Calculated properties

In the lab, LiTaO3 (R3c) shows a band gap of 4.8 eV.
Q: What does r2SCANh give for LiNbO3-type LiTaO3 (r²SCAN-relaxed geometry)?
A: The calculated bandgap is 5.21 eV.